Computed values

## BaGa4Te7 (Pmn21, no. 31)
r2SCAN+rVV10 results
net moment: 0.00 μB/atom

## HfGeSe4 (I41/a, no. 88), +2.4% uniaxial strain along [100]
DFT-r2SCAN results
lattice constant c: 13.87 Å
density: 6.808 g/cm³
mean distance to the nearest neighbour: 2.491 Å
shortest distance from Hf to its first shell of neighbours: 2.716 Å
longest distance from Hf to its first shell of neighbours: 2.905 Å
mean transverse strain: -0.703 %

## Ag2Cd2GaAsTe6 (Cm)
DFT-r2SCAN results
volume: 32.3 Å³/atom

## In4AsPBi2 (I-4)
DFT-HSE06 results
energy of formation: -0.18 eV/atom

## BaAu2GeSe2S2 (C2, no. 5)
r2SCAN and r2SCAN+rVV10 results
refractive indices for light polarised (along b): 2.466
refractive indices for light polarised (at θ = 40° from z and φ = 0° from x): 2.575
refractive indices for light polarised (at θ = 50° from z and φ = 180° from x): 2.766

## WCu3 (P-3, no. 147)
DFT-r2SCAN results
volume: 12.8 Å³/atom

## amorphous Hf0.71Ti0.14Al0.09Zr0.06O1.955
r2SCAN+rVV10 results
remark: a learned potential made the glass
harmonic heat capacity (500 K): 0.377 J/(g K)
harmonic heat capacity (600 K): 0.391 J/(g K)

## Ce3NdPm2N6 (C2/m, no. 12)
DFT-r2SCAN results
plasma frequency: 2.32 eV
rms Fermi velocity: 2.52 ×10⁵ m/s
resistivity times mean free path: 27.2 ×10⁻¹⁶ Ω m²
lowest plasma frequency: 1.88 eV
highest plasma frequency: 2.54 eV
resistivity times mean free path along best axis: 23.3 ×10⁻¹⁶ Ω m²

## ordered PbS0.5Se0.5 (P-4m2, no. 115)
rSCAN results
volume: 37.8 Å³/atom

## Ca2SbAt (R-3m, no. 166)
r2SCAN+rVV10 results
nearest neighbours (Ca–Sb): 3.09 Å
nearest neighbours (Ca–At): 3.51 Å

## Y2AsO (R-3m, no. 166)
DFT-r2SCAN results
bulk modulus: 106 GPa

## Mo2Sn3Pb (Fmm2, no. 42)
PBEsol+SOC results
density of states within about 0.2 eV of the Fermi level: 0.521 states/eV per atom